Computed values

Compound; Space group; System; Functional; Result
Sr2Pd3Ge; R-3m, #166; -; DFT-r2SCAN; ρ0 × λ (∥ c) 11.43 10⁻¹⁶ Ω m²
Mn2GaGe; I4mm, #107; -; DFT-r2SCAN; "averaged Mn self-IFC 115 N/m; averaged Ga self-IFC 99 N/m; averaged Ge self-IFC 112 N/m"
Y4GaSn; C2/c, #15; -; DFT-r2SCAN; "shortest Y–Ga distance 3.00 Å; shortest Y–Sn distance 3.20 Å"
YMnInS3; Pnma, #62; -; DFT-r2SCAN; "E_above_hull 84 meV atom⁻¹; cohesive energy of the solid 4.51 eV/atom; crystal density 4.33 g/cc"
C5H3ClCuN2O2; Pbcm, #57; -; r2SCAN+rVV10; "m*h,b 1.0 m_0; hole effective mass along c 11 m_0"
hexagonal TaB2 (0001) on an orthorhombic ScAlN2 (010) [wurtzite (10-10)] substrate; -; -; r2SCAN+rVV10; "shortest nearest-neighbour distance across the interface 2.15 Å; interface dipole potential step ΔV 3.07 eV"
InAlAs2; P3m1, #156; -2% biaxial strain in the (11-20) plane; PET-OMAD-S (machine-learned potential); volume per atom 24.9 Å3/atom
CaZn4Te5; I-4m2, #119; -; DFT-r2SCAN; hole effective mass (harmonic mean over directions) 0.629 m_0
C5H11NO2; Pnma, #62; -; r2SCAN+rVV10; "electron occupation of the 2p subshell per nitrogen atom 2.4; normalized first moment of the occupied N 2p projected density of states about the VBM -5.97 eV"
Zr3Co2Al5; P4/mbm, #127; -; DFT-r2SCAN; "Vzz(Co) 0.99 ×10²¹ V/m²; η of the EFG at Co 0.84; magnitude of e²qQ/h at the Co site 10.1 MHz; highest nuclear quadrupole resonance frequency of cobalt 2.00 MHz"
ZrP2; Pnma; -; DFT-r2SCAN; "stiffness matrix element C44 54.2 GPa; stiffness matrix element C55 93.1 GPa; stiffness matrix element C66 109 GPa"
C27H28AsI2PPd; P1; -; DFT-HSE06; "calculated Eg (direct) 2.95 eV; bandgap calculated with spin–orbit coupling (SOC) 2.77 eV; calculated minimum vertical band gap in the presence of SOC 2.83 eV"
Sc4Ir2Zn; R-3m, #166; -; DFT-PBEsol; volume per atom 18.6 Å3/atom
Ama2 Sr2GeSe4(100) on F-43m LiAlGe(110), fit 2; -; -; r2SCAN+rVV10; "separation work 0.780 J m-2; shortest nearest-neighbour distance across the interface 2.47 Å; interface dipole potential step ΔV -1.45 eV"
Zn10Ti19O48; C2, #5; -; NEVPT2; "E(³T_2) of Ni²⁺ 0.76 eV; ³T1(F) crystal-field transition energy of divalent nickel 1.30 eV; Ni²⁺ ³A_2 → ³T_1(P) transition energy 3.00 eV"
AgVTeO5; P21/c, #14; -; r2SCAN shifted to the HSE06 gap; "RI (long-wavelength limit) 2.18; ε_inf 4.75; refractive index at 589 nm 2.26; static electronic birefringence 0.133; Δn at 589 nm 0.150; Abbe number (νd) 20"